First-principles data

## MoPd2Co3Si3 (No. 38)
PBEsol results
volume of the unit cell: 222.0 Å³
number of formula units Z: 2
volume per atom: 12.34 Å³

## Sc6Nb2C7 (No. 5)
r2SCAN results
volume of the unit cell: 387.3 Å³
number of atoms in the cell: 30

## Ta3Ru4Al (No. 123)
TM results
volume of the unit cell: 120.8 Å³
number of formula units Z: 1
volume per atom: 15.10 Å³

## LaFeSi (No. 129)
SevenNet-l3i5 (machine-learned potential) results
volume of the unit cell (Z = 2): 119.9 Å³

## Rh (R-3m)
PET-OMAD-S (machine-learned potential) results
volume of the unit cell (hexagonal axes, 9 atoms): 121.3 Å³

## InV2O6 (No. 12)
r2SCAN results
volume of the unit cell: 205.7 Å³
number of atoms in the cell: 18

## TlBiTe2 (thallium bismuth telluride) (No. 12)
PBEsol results
volume of the unit cell: 270.1 Å³
number of atoms in the cell: 8

## Cs4YI7 (No. 12)
r2SCAN+rVV10 results
volume of the unit cell (24 atoms): 1233 Å³

## HfTaSb2 (No. 4)
mBEEF results
volume of the unit cell: 160.9 Å³
number of atoms in the cell: 8

## Cs3Cu2I5 (No. 62)
optB88-vdW results
volume of the unit cell: 1674 Å³
number of formula units Z: 4
volume per atom: 41.86 Å³

## Hf2SnGeO8 (No. 71)
PBE results
volume of the unit cell (24 atoms): 288.0 Å³
volume per atom: 12.00 Å³

## BaPbSe2 (No. 166)
PBEsol results
volume of the unit cell (hexagonal axes): 381.2 Å³
number of formula units Z: 3

## MoP2 (molybdenum diphosphide) (No. 12)
r2SCAN results
volume of the unit cell: 175.7 Å³
number of formula units Z: 4
volume per atom: 14.64 Å³

## Fe2Ni (No. 164)
MEAM (force field) results
volume of the unit cell (3 atoms): 34.72 Å³

## WBeB (No. 194)
r2SCAN results
volume of the unit cell: 55.38 Å³
number of formula units Z: 2
volume per atom: 9.230 Å³

## Ti2Co3Si2 (No. 160)
r2SCAN results
volume of the unit cell (hexagonal axes, Z = 3): 263.3 Å³

## DyRhTe (No. 216)
r2SCAN results
volume of the unit cell: 273.0 Å³
number of formula units Z: 4

## K4Hg3O4 (P4/mmm)
r2SCAN+rVV10 results
volume of the unit cell (11 atoms): 243.8 Å³
volume per atom: 22.16 Å³

## YSn2N3 (I4/mmm)
PET-OMAD-S (machine-learned potential) results
volume of the unit cell (Z = 2): 169.4 Å³
volume per atom: 14.12 Å³

## In3Al (No. 187)
SevenNet-l3i5 (machine-learned potential) results
volume of the unit cell: 100.0 Å³
number of formula units Z: 1

## TaAsO (No. 14)
SevenNet-0 (machine-learned potential) results
volume of the unit cell (12 atoms): 189.4 Å³

## Ru2In3Pb (No. 53)
PBEsol results
volume of the unit cell: 255.9 Å³
number of atoms in the cell: 12

## MoAu (Pmmn)
vdW-DF-cx results
volume of the unit cell: 65.16 Å³
number of atoms in the cell: 4

## Cd2HgSTe2 (No. 119)
rSCAN results
volume of the unit cell: 381.8 Å³
number of atoms in the cell: 12

## YSiO2N (No. 63)
r2SCAN results
volume of the unit cell: 777.0 Å³
number of formula units Z: 12

## Ag2GaBSe4 (Ama2)
PET-MAD-S 1.6 (machine-learned potential) results
remark: doubtful: it relaxed to a cell whose proportions differ from the given one's by over 8%
volume of the unit cell: 748.7 Å³
number of formula units Z: 4
volume per atom: 23.40 Å³

## Hf3W3C2N4 (No. 150)
PET-OMAD-S (machine-learned potential) results
volume of the unit cell (12 atoms): 131.3 Å³
volume per atom: 10.94 Å³

## TiSn2O6 (No. 162)
LDA results
volume of the unit cell (Z = 1): 99.79 Å³

## Ir2Si (Pnma)
PBEsol results
volume of the unit cell (12 atoms): 160.1 Å³

## Au2InSn (No. 119)
r2SCAN results
volume of the unit cell: 168.0 Å³
number of formula units Z: 2

## Zn3Al2Te6 (C2)
r2SCAN+rVV10 results
volume of the unit cell (22 atoms): 649.4 Å³
volume per atom: 29.52 Å³

## rocksalt scandium monoselenide
MACE-MPA-0 (machine-learned potential) results
volume of the unit cell: 162.7 Å³
number of formula units Z: 4